Formula  Symmetry  System  Theory  Remark  Result  measured
FeV2Ge  P2_1/m  -  DFT-r2SCAN  -  plasma energy 2.77 eV; √⟨v_F²⟩ 2.76 ×10⁵ m/s; figure of merit ρ_0λ 19.3 ×10⁻¹⁶ Ω m²; lowest Drude plasma frequency 2.47 eV; largest principal plasma frequency 3.06 eV; best-axis ρλ 16.3 ×10⁻¹⁶ Ω m²  -
CaFe2O4-type strontium yttrium oxide  -  600 K  DFT-r2SCAN  -  cubic anharmonicity of the forces at classical thermal amplitudes as a percentage of the harmonic term 20; Γ_4ph as a percentage of Γ_total for heat-carrying phonons 17; coherences' conductivity κ_C as a percentage of total lattice thermal conductivity 26  -
antifluorite Li2Te  Fm-3m  -  DFT-r2SCAN  -  bulk modulus B_0 27 GPa  -
D022 Pt3V  I4/mmm  -  DFT-r2SCAN  -  Fermi-level density of states 0.72 per eV per atom  -
Y8CN3S4  R-3m  -  DFT-r2SCAN  -  shear modulus G 83.5 GPa; Young modulus 204 GPa; Poisson ratio 0.22; theoretical density 5.15 g cm⁻³; bulk modulus B 122 GPa; universal anisotropy factor A_U 0.21  -
rock-salt YN  Fm-3m  Ni on Y's site, in the growth that favours it most  r2SCAN with HSE06 band edges  -  formation energy ΔE_f with the Fermi level at the center of the bandgap 3.63 eV  -
ScZn12  I4/mmm  -  DFT-r2SCAN  -  one-dimensional rms displacement of Sc atoms at 298 K 0.087 Å; one-dimensional rms displacement of Zn atoms at 298 K 0.104 Å  -
Pt2IrFe3  P4/mmm  -  DFT-r2SCAN  -  minimum Fe–Ir interatomic distance 2.60 Å; minimum Fe–Pt interatomic distance 2.66 Å  -
Cr3CuTeS4  Pna2_1  -  DFT-HSE06  -  theoretical smallest valence-to-conduction band separation at the same k-point 0.44 eV  -
CsTl2Br2Cl  I4/mmm  -  r2SCAN+rVV10  -  V/N 37.7 Å³/atom  -
HgCoV2O7  C2  -  r2SCAN+U shifted to the HSE06 gap  -  n(0) 2.23; ε_∞ 4.95; n(589 nm) 2.34; long-wavelength birefringence 0.194; birefringence value (Δn) at λ = 589 nm 0.224; V_d 13  -
InHCl  Immm  in the unit cell of InHBr  DFT-PBEsol  doubtful  lowest q = 0 optical phonon frequency ν_opt (minus sign if imaginary) -77.63 cm⁻¹  -
Sc3ZrN4  Cmmm  -  DFT-r2SCAN  -  magnetization M 0.00 Bohr magnetons per atom  -
CdTl2GeS4  I-42m  -  DFT-PBEsol  -  effective mass of electrons 0.43 m₀  -
GaNdBaO4  P2_12_12_1  magnesium substituting for neodymium (Mg_Nd)  r2SCAN with HSE06 band edges  further charges may be stable  ZPL of the conduction-band-to-defect transition (initial charge state 0) 4.37 eV; reorganization energy for electron capture by the q = 0 defect 1.40 eV; average phonon energy for electron capture in charge state 0 50 meV; S (Huang–Rhys, lower bound) for e⁻ capture at q = 0 27.8; classical electron capture barrier for charge state 0 1.57 eV; photoluminescence peak energy for radiative recombination of a conduction-band electron with the defect in charge state 0 2.97 eV  -
OsAsSe  P2_1/c  Mössbauer hyperfine parameters of 189Os  DFT-r2SCAN  -  Os Mössbauer isomer shift with respect to the ¹⁸⁹Ir source 0.67 mm/s  -
Nb2SrBa3O9  P-3m1  free holes  HSE06 with spin–orbit coupling  -  Seebeck coefficient (1e+18 cm⁻³ doping, 600 K) 834 μV K⁻¹; Seebeck coefficient (1e+19 cm⁻³ doping, 600 K) 635 μV K⁻¹; Seebeck coefficient (1e+20 cm⁻³ doping, 600 K) 437 μV K⁻¹; Seebeck coefficient (1e+21 cm⁻³ doping, 600 K) 240 μV K⁻¹  -
MoZrGe  Pnma  -  DFT-r2SCAN  -  vib. free energy (50 K) 35 meV atom⁻¹; vib. free energy (100 K) 33 meV atom⁻¹; vib. free energy (200 K) 18 meV atom⁻¹; vib. free energy (298 K) -7 meV atom⁻¹; vib. free energy (600 K) -128 meV atom⁻¹; vib. free energy (1000 K) -347 meV atom⁻¹  -
Sc3NiO6  P-1  -  r2SCAN+U  -  magnetization M 0.10 Bohr magnetons per atom  -
AlNiIO6  P4_2nm  -  DFT-r2SCAN  -  distance to the convex hull 0.0 meV atom⁻¹; cohesive energy (E_coh) 4.30 eV per atom; theoretical density 5.67 g cm⁻³; formation energy E_f calculated with spin–orbit coupling (SOC) -1.338 eV per atom  -
NiAl2O4  Imma  -  DFT-HSE06  -  theoretical energy band gap 5.06 eV  NiAl2O4 (spinel, Fd-3m): optical gap 3.34 eV (ceramic, 298 K, UV-Vis absorption)
Si40N40O20 glass (at.%)  -  electrons trapped by the film itself, site average  DFT-HSE06  this method failed its lab check in oxides; a learned potential made the glass  E(0/-) - E_VBM 3.75 eV; E_CBM - E(0/-) 0.93 eV; E(-/2-) - E_VBM 3.22 eV; E_CBM - E(-/2-) 1.46 eV; E(0/2-) - E_VBM 3.49 eV; E_CBM - E(0/2-) 1.20 eV  -
Sr3B2S6  C2/c  (110) surface, ending in Sr over S, from the bulk band edges  DFT-HSE06  -  surface ionization potential (IP) 4.97 eV  -
GeO2N  Pm  -  r2SCAN+rVV10 and r2SCAN  -  wavenumber of the most intense infrared band 824 cm⁻¹; intensity of the strongest IR band 367 km/mol; total infrared absorption intensity 1509 km/mol; highest LO frequency of the IR-active modes 2409 cm⁻¹  -
PdRh3Mg4  I4/mmm  -  DFT-r2SCAN  -  CIE 1976 lightness 81; CIELAB red-green coordinate a* 0.00; CIE b* 5; C* (CIELAB color) 5  -
SnPb4Se2Te3  Imm2  -  LAK  -  formation energy from the elements -0.51 eV per atom  -
cadmium hexafluorozirconate (CdZrF6)  R-3  -  HSE06+BSE  -  binding energy of the lowest zero-momentum exciton 2.642 eV; optical gap (lowest bright exciton) 6.493 eV; refractive index n at 589 nm with electron-hole interaction 1.525  -
Ba2YCu4O8  Cmmm  -  DFT-HSE06  -  theoretical energy band gap 1.09 eV  -
NiPd4  I4/mmm  -  DFT-r2SCAN  -  Re(ε) at 633 nm -16; imaginary part of the dielectric constant at a wavelength of 633 nm 18  -
Y2GaBP4  Pm  -  PET-OMat-S (machine-learned potential)  -  lowest q = 0 optical phonon frequency ν_opt (minus sign if imaginary) 40.57 cm⁻¹  -
Al2AuNi3  P6/mmm  -  DFT-PBEsol  -  V/N 14.3 Å³/atom  -
CaSr3O  Pm-3m  -  PET-OMat-S (machine-learned potential)  -  elastic modulus C11 28.20 GPa; elastic modulus C12 32.83 GPa; elastic modulus C44 25.00 GPa  -